Computed values

Nb2Ru in P-3m1 was studied in LDA (VWN), where its density of states within about 0.2 eV of the Fermi level equals 0.497 states/eV per atom.
Within MS-PBEl, Hf2Ir3Ni3 in Pmmm is found to have a density of states within about 0.2 eV of the Fermi level of 0.793 states/eV per atom.
Within HSE12, Y2PbSi in Amm2 is found to have a density of states within about 0.2 eV of the Fermi level of 0.352 states/eV per atom and a mean Fermi velocity of 6.830 10⁵ m/s.
ε-Ti2N in P42/mnm was studied in HISS, where its density of states within about 0.2 eV of the Fermi level equals 0.352 states/eV per atom.
Hf5Pb in Cmmm (in the unit cell of Nb5Pb) was studied in HSEsol, where its density of states within about 0.2 eV of the Fermi level equals 0.925 states/eV per atom.
Ta4TiVFe2 in P4/mmm was studied in PBEsol, where its density of states within about 0.2 eV of the Fermi level equals 0.738 states/eV per atom.
Hf3TiC2N2 in P4mm was studied in r2SCAN+SOC, where its density of states within about 0.2 eV of the Fermi level equals 0.235 states/eV per atom.
Pd3S in Cmcm (-1.5% [100] uniaxial strain) was studied in HISS, where its density of states within about 0.2 eV of the Fermi level equals 0.163 states/eV per atom.
Cu4In3Sn3 in P3m1 was studied in LDA (remark: doubtful), where its density of states within about 0.2 eV of the Fermi level equals 0.317 states/eV per atom.
Within optB86b-vdW, TaRh2Zn in Pmmm is found to have a density of states within about 0.2 eV of the Fermi level of 0.512 states/eV per atom and a mean Fermi velocity of 4.909 10⁵ m/s.
In2Te in R-3m (under 4 GPa) was studied in r²SCAN, where its density of states within about 0.2 eV of the Fermi level equals 0.316 states/eV per atom.
Within r²SCAN, NbIrSi in Imma is found to have a density of states within about 0.2 eV of the Fermi level of 0.471 states/eV per atom.
Within TM, Mo3GeSi2 in P4/mmm (in the unit cell of Ru3GeSi2) is found to have a density of states within about 0.2 eV of the Fermi level of 0.938 states/eV per atom.
Within AM05, CoPdCu2N in P4/mmm (under biaxial strain of -4.5% in the (001) plane, other dimensions fixed) (remark: doubtful) is found to have a density of states within about 0.2 eV of the Fermi level of 0.654 states/eV per atom and an energy relative to the unstrained cell of 71.19 meV/atom.
Ag5Al2 in I4/mmm (under 5 GPa) was studied in HSE03, where its density of states within about 0.2 eV of the Fermi level equals 0.209 states/eV per atom.
Ta2Nb2AsSb3 in Pmm2 was studied in PBEsol, where its density of states within about 0.2 eV of the Fermi level equals 0.231 states/eV per atom, its shear modulus (Hill average) equals 67.87 GPa, its Young's modulus (Hill average) equals 177.1 GPa, its Poisson's ratio (Hill average) equals 0.304, its longitudinal speed of sound in a polycrystal equals 4.831 km/s and its transverse speed of sound in a polycrystal equals 2.562 km/s.
Within rSCAN, Co5Pd4 in I4/mmm is found to have a density of states within about 0.2 eV of the Fermi level of 0.785 states/eV per atom, a spin polarisation near the Fermi level of -68.62 % and a largest spin moment on one atom of 2.081 μB.
Within HSE06, BaCd2AgSi in I4mm is found to have a density of states within about 0.2 eV of the Fermi level of 0.322 states/eV per atom.
TiAuIn2 in P4/mmm was studied in r²SCAN, where its density of states within about 0.2 eV of the Fermi level equals 0.535 states/eV per atom and its mean Fermi velocity equals 4.506 10⁵ m/s.
Within r2SCAN+rVV10, the (10-10) surface plane of WCoGe in P-62m (t_film = 20.7 Å) is found to have a density of states within about 0.2 eV of the Fermi level of 0.461 states/eV per atom, a spin polarisation near the Fermi level of 1.28 % and a largest spin moment on one atom of 1.718 μB.
Within r2SCAN+rVV10, Au4CoGa in Cmmm is found to have a density of states within about 0.2 eV of the Fermi level of 0.318 states/eV per atom, a spin polarisation near the Fermi level of -6.11 % and a largest spin moment on one atom of 1.942 μB.
Within LDA, YScTe in P4/nmm is found to have a density of states within about 0.2 eV of the Fermi level of 0.885 states/eV per atom.
Pt5GeSi3 in Amm2 (in the unit cell of Pt5PdSi3) was studied in PBEsol, where its density of states within about 0.2 eV of the Fermi level equals 0.373 states/eV per atom.
Within r²SCAN, the (10-10) surface plane of Ta2Co3Sn in P6_3/mmc (t_film = 4.3 Å) is found to have a density of states within about 0.2 eV of the Fermi level of 0.969 states/eV per atom.
Within r²SCAN, Ru3Pt5 in Cmmm (on the lattice of Ru3Ni5) is found to have a density of states within about 0.2 eV of the Fermi level of 0.885 states/eV per atom.
Within PBEsol, Ti3RuCu4 in P4/mmm is found to have a density of states within about 0.2 eV of the Fermi level of 0.497 states/eV per atom, a spin polarisation near the Fermi level of -5.88 %, a shear modulus (Hill average) of 76.78 GPa, a Young's modulus (Hill average) of 201.3 GPa, an elastic constant C11 of 246.2 GPa and an elastic constant C12 of 164.2 GPa.
Al2Zr2Zn in I4/mmm was studied in r2SCAN+rVV10, where its density of states within about 0.2 eV of the Fermi level equals 0.755 states/eV per atom.
Within mBEEF, TlGaS2 in I4/mcm is found to have a density of states within about 0.2 eV of the Fermi level of 0.100 states/eV per atom.
The (11-20) surface plane of MoRu7 in P-6m2 (t_film = 4.1 Å) was studied in r²SCAN, where its density of states within about 0.2 eV of the Fermi level equals 1.121 states/eV per atom.
Within HISS, RuPdZnGa in Pmmm is found to have a density of states within about 0.2 eV of the Fermi level of 0.219 states/eV per atom and a mean Fermi velocity of 8.410 10⁵ m/s.
corundum V2O3 in R-3c (+2% (11-20) biaxial strain) was studied in optB88-vdW, where its density of states within about 0.2 eV of the Fermi level equals 0.311 states/eV per atom, its spin polarisation near the Fermi level equals 18.80 % and its largest spin moment on one atom equals 1.037 μB. Measurements on unstrained V2O3 (R-3c) find an ordered moment of 1.2 μB (for V).
MoZn2Al in P4/mmm was studied in LDA, where its density of states within about 0.2 eV of the Fermi level equals 0.647 states/eV per atom and its mean Fermi velocity equals 3.384 10⁵ m/s.